First-principles data

crystal & space group & method & remark & result \\
\hline
tetragonal Sr₂Ag₃AuGa₄ & P4̄m2 & r²SCAN & - & conventional cell volume (Z = 1) 217.1 Å³ \\
cubic SrLaMgTaO₆ & F4̄3m & r²SCAN & - & conventional cell volume 503.6 Å³; number of atoms in the cell 40; volume per atom 12.59 Å³ \\
orthorhombic WGe₅C₆ & C222 & r²SCAN & - & conventional cell volume (Z = 2) 297.0 Å³ \\
rhombohedral PbPd₇BrF₁₅ & R3 & r²SCAN0 & - & conventional cell volume (hexagonal axes, Z = 3) 990.0 Å³ \\
beta-lithium aluminide & Fd3̄m & PBE & - & conventional cell volume 256.7 Å³; number of atoms in the cell 16; volume per atom 16.04 Å³ \\
trigonal Ca₂Au₃ & P3̄m1 & WC & - & conventional cell volume 120.1 Å³; number of formula units Z 1 \\
tetragonal Sr₂GaH₇ & P4₂/m & r²SCAN+rVV10 & - & conventional cell volume 258.8 Å³; number of formula units Z 2; volume per atom 12.94 Å³ \\
tetragonal TiNbN₂ & P4/mmm & PBE & - & conventional cell volume 41.56 Å³; number of formula units Z 1 \\
monoclinic MoWO₄Cl₄ & Pm & rVV10 & - & conventional cell volume 240.9 Å³; number of formula units Z 1; volume per atom 24.09 Å³ \\
gold & - & LDA & - & conventional cell volume 67.47 Å³; number of atoms in the cell 4 \\
orthorhombic SiSn & Fmmm & r²SCAN & - & conventional cell volume (16 atoms) 456.0 Å³; volume per atom 28.50 Å³ \\
hexagonal titanium aluminide & P6̄m2 & PBE & - & conventional cell volume 33.39 Å³; number of atoms in the cell 2 \\
monoclinic Fe₂Au₆Ni & C2/m & PBEsol & - & conventional cell volume 274.3 Å³; number of atoms in the cell 18 \\
triclinic AgFe₂GaTe₄ & P1 & PET-OMat-S (machine-learned potential) & not the ground state & conventional cell volume (Z = 2) 480.3 Å³; volume per atom 30.02 Å³ \\
tetragonal PrNiGe & P4/nmm & r²SCAN & - & conventional cell volume (Z = 2) 121.7 Å³ \\
cubic aluminum monotelluride & Fm3̄m & PET-OMat-S (machine-learned potential) & - & conventional cell volume 201.1 Å³; number of formula units Z 4 \\
tetragonal ScCuS₂ & P4̄2₁m & GAM & - & conventional cell volume (8 atoms) 148.0 Å³; volume per atom 18.50 Å³ \\
tetragonal Ag₄IrNiAl₆ & P4mm & PBEsol & - & conventional cell volume (Z = 1) 179.1 Å³ \\
tetragonal YScO₂Te & I4mm & HSE06 & - & conventional cell volume 176.1 Å³; number of formula units Z 2; volume per atom 17.61 Å³ \\
rhombohedral La₂CoSn & R3m & PBEsol & - & conventional cell volume (hexagonal axes, Z = 3) 286.7 Å³; volume per atom 23.89 Å³ \\
tetragonal Bi₂GeS & I4̄2d & r²SCAN & - & conventional cell volume (16 atoms) 549.4 Å³ \\
ZnAl2Te4 & P-42m & PBEsol & - & conventional cell volume 208.7 Å³; number of formula units Z 1 \\
monoclinic AgGe₂P₃ & Cc & PET-MAD-S 1.6 (machine-learned potential) & - & conventional cell volume 506.5 Å³; number of formula units Z 4 \\
orthorhombic InAl₂P₂As & Imm2 & PET-OMAD-S (machine-learned potential) & - & conventional cell volume 273.4 Å³; number of formula units Z 2; volume per atom 22.78 Å³ \\
tetragonal niobium phosphide & I4₁md & MACE-MPA-0 (machine-learned potential) & - & conventional cell volume (Z = 4) 124.3 Å³ \\
LiAs3O4Cl2 & P21 & r²SCAN+rVV10 & - & conventional cell volume 324.6 Å³; number of formula units Z 2 \\
cubic Ca₂ZnGa & Fm3̄m & PBEsol+D3 & - & conventional cell volume (16 atoms) 366.8 Å³; volume per atom 22.92 Å³ \\
monoclinic Al₅BiP₄ & Pm & r²SCAN+rVV10 & - & conventional cell volume (80 atoms) 1720 Å³; volume per atom 21.50 Å³ \\
monoclinic Sr₂SiN₂Cl₂ & C2/m & r²SCAN+rVV10 & - & conventional cell volume 313.3 Å³; number of atoms in the cell 14; volume per atom 22.38 Å³ \\
cubic barium yttrium oxide & Fd3̄m & SevenNet-0 (machine-learned potential) & - & conventional cell volume (56 atoms) 1020 Å³ \\
KLaTl2I6 & R3 & HSE06 & - & conventional cell volume (hexagonal axes) 1516 Å³; number of formula units Z 3 \\
Na3VBr6 & C2 & r²SCAN & - & conventional cell volume 580.6 Å³; number of atoms in the cell 20; volume per atom 29.03 Å³ \\